Simulation summary

## orthorhombic Y3ScS4 in Cmmm, no. 65
r2SCAN results
permittivity at 633 nm (ε1): -7.1
permittivity at 633 nm (ε2): 1.8

## monoclinic Ag2TeS2Se in Cc, no. 9, Bi on the Te site (BiTe), 1 of 8 replaced
PBEsol results
remark: doubtful: it relaxed to a cell whose proportions differ from the given one's by over 8%
substitution energy: -0.79 eV

## tetragonal Ti5Si4 in P4_12_12, no. 92, Ti 2p core-level photoemission, reference: titanium, in space group 194
r2SCAN results
binding energy from the Fermi level: 453.61 eV
binding energy shift: -0.19 eV
initial state part of the shift: -0.28 eV
screening part of the shift: 0.09 eV

## NbWSeTe3 in P3m1
r2SCAN+rVV10 results
lowest optical phonon at the zone centre (negative if imaginary): 21.14 cm⁻¹

## La5ScRh2Zn4 in I4mm
SG4 results
density of states within about 0.4 eV of the Fermi level: 0.881 states/eV per atom

## orthorhombic UMoO4 in Cmmm, no. 65
r2SCAN+U results
other spins edge below the valence band top: 1.72 eV
other spins edge above the conduction band bottom: 0.69 eV

## monoclinic K2Cu2ThS4 in C2/m, no. 12
r2SCAN + spin-orbit coupling results
remark: The undoped crystal's own electrons and holes change the coefficient by 10 μV/K or more up to 10¹⁸ per cm³ at 900 K, and the second set's often at heavier doping and lower temperature too. Those values hang on the gap, and on giving electrons and holes the same relaxation time. r2SCAN usually makes a gap too narrow. HSE06 gives these bands a gap of 1.95 eV
undoped conductivity over relaxation time (600 K): 4.1e-05 ×10¹⁸ per Ω m s
undoped conductivity over relaxation time (900 K): 0.0040 ×10¹⁸ per Ω m s

## orthorhombic RuAsP in Pmn2_1, no. 31
r2SCAN shifted to the HSE06 gap results
refractive index at long wavelengths: 4.02
electronic permittivity: 16.2
refractive index at 589 nm: 5.15
birefringence at long wavelengths: 0.416
birefringence at 589 nm: 0.938
onset of direct absorption at 1 per μm: 1.69 eV

## VS2/Sb2Te3 monolayer contact
r2SCAN+rVV10 with HSE06 band edges results
remark: this method failed a lab check: a barrier's change between two contacts, against spectra
electron barrier: 0.506 eV
hole barrier: 0.228 eV

## 1T''-VTe2 in C2/m, +5.4% shear strain between [100] and [010]
PBEsol+DMFT results
largest lasting moment of a d shell in the paramagnet: 0.936 μB
largest instantaneous moment of a d shell: 2.128 μB
mass enhancement of the quasiparticles: 1.649

## hexagonal thallous arsenate (Tl3AsO4) in P6_3, no. 173
r2SCAN results
mean longitudinal polar phonon: 27 meV

## orthorhombic NbNiGe in Pnma, no. 62
r2SCAN results
colour CIELAB (L*): 77
colour CIELAB (a*): -2
colour CIELAB (b*): 3
colour CIELAB (C*): 3

## cubic HfNiPtGa in F-43m, no. 216
r2SCAN results
states at Fermi level with spin-orbit coupling: 0.57 per eV per atom

## melt-quenched amorphous Si59N41 (2.426 g/cc)
r2SCAN+rVV10 results
remark: a learned potential made the glass
Young's modulus: 157.853 GPa
mean coordination: 3.520
mean bond length: 1.959 Å
formation energy: -0.600 eV/atom
pressure: -6.242 GPa

## NaCl(110) grown on RbAgO(100), fit 2
r2SCAN+rVV10 with HSE06 band edges results
valence offset (film less substrate): -2.36 eV
conduction offset (film less substrate): 1.44 eV

## Y3Sb5O12 in I-43m
r2SCAN results
mean phonon frequency (Y): 180 cm-1
mean phonon frequency (Sb): 168 cm-1
mean phonon frequency (O): 407 cm-1

## TiN(100) on Cu2SiSe3(010)
r2SCAN+rVV10 results
shortest distance across: 2.10 Å
interface dipole: -2.03 eV

## monoclinic RbBiSiS4 in P2_1/c, no. 14
HSE06 results
electronic permittivity: 5.41
refractive index: 2.33
birefringence: 0.482
reflectance below the gap: 0.159
electronic polarisability: 26.1 Å³ per formula unit

## tetragonal Ti2Mn2Pt2AlGe in P-4m2, no. 115
HSE06 results
formation energy: -0.36 eV/atom

## orthorhombic BaHoAgSe2S in Cmcm, no. 63
r2SCAN+rVV10 shifted to the HSE06 gap results
refractive index at long wavelengths: 2.53
electronic permittivity: 6.38
refractive index at 589 nm: 2.70
birefringence at long wavelengths: 0.054
birefringence at 589 nm: 0.075
onset of direct absorption at 1 per μm: 2.67 eV

## monoclinic Rh5IrB4 in C2/m, no. 12
r2SCAN results
volume: 11.2 Å³/atom

## trigonal CdZn7S5Se3 in P3m1, no. 156
SevenNet-0 (machine-learned potential) results
elastic constant C44: 21.31 GPa
Poisson's ratio (Hill average): 0.327
longitudinal speed of sound in a polycrystal: 4.598 km/s
transverse speed of sound in a polycrystal: 2.330 km/s
elastic Debye temperature: 276.7 K

## CdHgZnSe3 in Imm2
HSE06 results
calculated smallest direct gap: 1.065 eV

## orthorhombic strontium yttrate (SrY2O4) in Pnma, no. 62, electron transport
HSE06 + spin-orbit coupling results
Seebeck coefficient at 600 K (doping 1e+18 per cm³): -560 μV/K
Seebeck coefficient at 600 K (doping 1e+19 per cm³): -363 μV/K
Seebeck coefficient at 600 K (doping 1e+20 per cm³): -177 μV/K
Seebeck coefficient at 600 K (doping 1e+21 per cm³): -45 μV/K